DFT results

With r²SCAN+rVV10, we obtain for NaErCl4 (P2/c) a phonon free energy Fph(50 K) of 27 meV per atom, a phonon free energy Fph(100 K) of 22 meV per atom, a phonon free energy Fph(200 K) of -2 meV per atom, a phonon free energy Fph(298 K) of -36 meV per atom, a phonon free energy Fph(600 K) of -184 meV per atom and a phonon free energy Fph(1000 K) of -439 meV per atom.

Calculations on AgNiIrF6 (P-31c) with r²SCAN+U yield a phonon free energy Fph(50 K) of 49 meV per atom, a phonon free energy Fph(100 K) of 46 meV per atom, a phonon free energy Fph(200 K) of 31 meV per atom, a phonon free energy Fph(298 K) of 8 meV per atom, a phonon free energy Fph(600 K) of -103 meV per atom and a phonon free energy Fph(1000 K) of -307 meV per atom.

Calculations on BaAl2O(BO3)2 (R32) with r²SCAN yield a phonon free energy Fph(50 K) of 98 meV per atom, a phonon free energy Fph(100 K) of 96 meV per atom, a phonon free energy Fph(200 K) of 87 meV per atom, a phonon free energy Fph(298 K) of 72 meV per atom, a phonon free energy Fph(600 K) of -5 meV per atom and a phonon free energy Fph(1000 K) of -157 meV per atom.

Calculations on Tl(IO3)3 (R-3) with r²SCAN+rVV10 yield a phonon free energy Fph(50 K) of 61 meV per atom, a phonon free energy Fph(100 K) of 58 meV per atom, a phonon free energy Fph(200 K) of 43 meV per atom, a phonon free energy Fph(298 K) of 21 meV per atom, a phonon free energy Fph(600 K) of -84 meV per atom and a phonon free energy Fph(1000 K) of -278 meV per atom.